Computed values

At the r2SCAN+U level, Ba2Ni(BO3)2 (C2/m) (600 K) shows a third-order force as a percentage of the second-order force for classical thermal displacements of 21, a four-phonon share of heat-carrying phonon scattering in per cent of 28 and a 100 × κC/(κP + κC) of 27. According to DFT (r2SCAN), SmPS (Pnma) (at 600 K) has a third-order force as a percentage of the second-order force for classical thermal displacements of 24, a four-phonon share of heat-carrying phonon scattering in per cent of 8 and a 100 × κC/(κP + κC) of 7. According to r2SCAN+rVV10, 1T-Gd2CCl2 (P-3m1) (300 K) has a third-order force as a percentage of the second-order force for classical thermal displacements of 18, a four-phonon share of heat-carrying phonon scattering in per cent of 6 and a 100 × κC/(κP + κC) of 2. At the DFT (r2SCAN) level, YBi(PO4)2 (I-4m2) (600 K) shows a third-order force as a percentage of the second-order force for classical thermal displacements of 18, a four-phonon share of heat-carrying phonon scattering in per cent of 13 and a 100 × κC/(κP + κC) of 12. At the r2SCAN+rVV10 level, Sr2SnSbAs (P21/m) (at 300 K) shows a third-order force as a percentage of the second-order force for classical thermal displacements of 20, a four-phonon share of heat-carrying phonon scattering in per cent of 6 and a 100 × κC/(κP + κC) of 6. According to DFT (r2SCAN), CoMn2Ti2S8 (C2/m) (at 300 K) has a third-order force as a percentage of the second-order force for classical thermal displacements of 19, a four-phonon share of heat-carrying phonon scattering in per cent of 6 and a 100 × κC/(κP + κC) of 13. According to DFT (r2SCAN), Rh2O3 (Pbcn) (at 300 K) has a third-order force as a percentage of the second-order force for classical thermal displacements of 11, a four-phonon share of heat-carrying phonon scattering in per cent of 2 and a 100 × κC/(κP + κC) of 1. At the DFT (r2SCAN) level, τ7-Fe2Al3Si3 (600 K) shows a third-order force as a percentage of the second-order force for classical thermal displacements of 20, a four-phonon share of heat-carrying phonon scattering in per cent of 19 and a 100 × κC/(κP + κC) of 58. According to r2SCAN+rVV10, defect chalcopyrite CdAl2Se4 (I-4) (300 K) has a third-order force as a percentage of the second-order force for classical thermal displacements of 18, a four-phonon share of heat-carrying phonon scattering in per cent of 9 and a 100 × κC/(κP + κC) of 1. According to DFT (r2SCAN), BaCu(PO4)F (P2_12_12_1) (300 K) has a third-order force as a percentage of the second-order force for classical thermal displacements of 14, a four-phonon share of heat-carrying phonon scattering in per cent of 10 and a 100 × κC/(κP + κC) of 20. At the DFT (r2SCAN) level, LiInSiO4 olivine (300 K) shows a third-order force as a percentage of the second-order force for classical thermal displacements of 14 and a 100 × κC/(κP + κC) of 10. According to DFT (r2SCAN), LaBiSnO6 (P-31c) (at 600 K) has a third-order force as a percentage of the second-order force for classical thermal displacements of 21, a four-phonon share of heat-carrying phonon scattering in per cent of 7 and a 100 × κC/(κP + κC) of 13.